Calculated properties

According to r2SCAN+U+rVV10, hexagonal VRbI3 (space group P6_3cm, #185) has a hole mass (in the ab plane) of 18 m_e and a hole mass (along c) of 2.3 m_e. According to r2SCAN+rVV10, rhombohedral CuK5P2 (space group R-3m, #166) has a hole mass (in the ab plane) of 3.5 m_e and a hole mass (along c) of 4.5 m_e. According to r2SCAN+rVV10, monoclinic C5H9Br4FeN2 (space group P2_1, #4) has a hole mass (along c) of 1.9 m_e. According to r2SCAN+rVV10, Tl(NH3)2F (space group C2/c) has a hole mass (along b) of 0.80 m_e, a hole mass (at 12° from the normal to the bc plane) of 1.5 m_e and a hole mass (at 12° from c) of 6.0 m_e. At the r2SCAN+rVV10 level, orthorhombic Nb2S2IBr (space group Imm2, #44) shows a hole mass (along a) of 2.1 m_e, a hole mass (along b) of 5.6 m_e and a hole mass (along c) of 21 m_e. According to r²SCAN, SrMg5P4 (space group P-3m1) has a hole mass (in the ab plane) of 1.4 m_e and a hole mass (along c) of 0.21 m_e. According to r²SCAN, monoclinic SnZnGe2O6 (space group C2/c, #15) has a hole mass (at 21° from c) of 2.0 m_e, a hole mass (along b) of 2.6 m_e and a hole mass (at 11° from [101]) of 9.6 m_e.